| formula | symmetry | method | result |
|---|---|---|---|
| SrO<sub>2</sub> | C2/c | HSE06+BSE | binding energy E<sub>b</sub> of the lowest-energy direct exciton 2.852 eV; optical gap (lowest bright exciton) 4.597 eV |
| Zr2NiAs | Amm2 | r2SCAN | theoretical bandgap 0.00 eV |
| K2FeO4 | Pnma | r2SCAN, contact part | Fermi contact field at the iron nucleus 7.0 T |
| Pt<sub>7</sub>Ag<sub>3</sub> | Amm2 | r2SCAN | bare plasma frequency ω<sub>pl</sub> 3.90 eV; v<sub>F</sub>,rms 3.03 ×10⁵ m/s; ρ·λ 12.2 ×10⁻¹⁶ Ω m²; ħω_p,min 2.84 eV; maximum plasma energy ħω_p 4.48 eV; product of resistivity and electron mean free path along the most favourable axis 9.78 ×10⁻¹⁶ Ω m² |